Task: estimate the r²SCAN+U result for FeMnNaF7 (C2/c).
Answer: magnetization M 0.10 Bohr magnetons per atom

Q: What does r2SCAN give for YbLi4As2 (R-3m) (remark: the magnetic order is undecided)?
A: The magnetization M is 0.01 Bohr magnetons per atom.

Q: What does r2SCAN give for NbF5 (C2/c)?
A: The magnetization M is 0.00 Bohr magnetons per atom.

Task: estimate the PBE result for C15 Laves phase Pd2Ba (Fd-3m).
Answer: magnetization M 0.00 Bohr magnetons per atom

Task: estimate the r²SCAN+rVV10 result for NaIO3 (R3c).
Answer: magnetization M 0.00 Bohr magnetons per atom

Task: estimate the r²SCAN+rVV10 result for SnPb2Br6 (C2/m).
Answer: magnetization M 0.00 Bohr magnetons per atom

Task: estimate the r²SCAN+rVV10 result for CaCu5-type LaCu5 (P6/mmm).
Answer: magnetization M 0.00 Bohr magnetons per atom

Task: estimate the r2SCAN result for BeTiSi (P63/mmc).
Answer: magnetization M 0.00 Bohr magnetons per atom

Task: estimate the PBE+U result for Mg2NiFeO4 (Cc).
Answer: magnetization M 0.25 Bohr magnetons per atom

Q: What does r²SCAN+rVV10 give for Li3BO3 (P63/m)?
A: The magnetization M is 0.00 Bohr magnetons per atom.

Task: estimate the PBE result for PdMgLi (Pnma).
Answer: magnetization M 0.00 Bohr magnetons per atom

Q: What does r²SCAN+rVV10 give for Te3O5F2 (P21)?
A: The magnetization M is 0.00 Bohr magnetons per atom.

Q: What does r2SCAN give for CuFeO(OH)2F (Cc)?
A: The magnetization M is 0.00 Bohr magnetons per atom.

Q: What does r2SCAN give for Be2Rh (I4/mmm)?
A: The magnetization M is 0.00 Bohr magnetons per atom.

Task: estimate the r²SCAN+rVV10 result for K2BaO2 (P-3m1).
Answer: magnetization M 0.00 Bohr magnetons per atom

Task: estimate the r²SCAN+rVV10 result for rocksalt LuS.
Answer: magnetization M 0.00 Bohr magnetons per atom

Task: estimate the r2SCAN result for PtBa2 (Pa-3).
Answer: magnetization M 0.00 Bohr magnetons per atom

Q: What does rev-vdW-DF2 give for PdSe6I2 (P-1)?
A: The magnetization M is 0.00 Bohr magnetons per atom.

Q: What does r2SCAN give for MgFe2CrO6 (Ima2) (remark: the magnetic order is undecided)?
A: The magnetization M is 0.00 Bohr magnetons per atom.

Q: What does PBE give for Ag3VO4 (I-42m)?
A: The magnetization M is 0.00 Bohr magnetons per atom.

Task: estimate the r2SCAN result for Sr2MnZrO6 (Fm-3m).
Answer: magnetization M 0.00 Bohr magnetons per atom

Q: What does PBE give for Ta11V2Fe6Co7 (R-3m)?
A: The magnetization M is 0.36 Bohr magnetons per atom.

Task: estimate the PBE result for SrSiF6 (F-43m).
Answer: magnetization M 0.00 Bohr magnetons per atom

Task: estimate the r2SCAN result for OsSi4As4 (P1).
Answer: magnetization M 0.00 Bohr magnetons per atom

Task: estimate the r2SCAN result for CuGd (Cmcm).
Answer: magnetization M 0.00 Bohr magnetons per atom

Q: What does r²SCAN+U give for V4CrO6 (P1)?
A: The magnetization M is 0.00 Bohr magnetons per atom.

Q: What does r²SCAN+rVV10 give for Pb2OF2 (P42/mcm)?
A: The magnetization M is 0.00 Bohr magnetons per atom.

Task: estimate the r2SCAN result for simple cubic Bi (Pm-3m).
Answer: magnetization M 0.00 Bohr magnetons per atom

Q: What does r²SCAN+rVV10 give for WSe3Br6 (R-3)?
A: The magnetization M is 0.00 Bohr magnetons per atom.

Task: estimate the r2SCAN result for IrAgCs2F6 (Fm-3m).
Answer: magnetization M 0.00 Bohr magnetons per atom

Task: estimate the PBE result for AcPo (Fm-3m).
Answer: magnetization M 0.00 Bohr magnetons per atom

Q: What does r2SCAN give for CsTaTeO6 (Imma)?
A: The magnetization M is 0.00 Bohr magnetons per atom.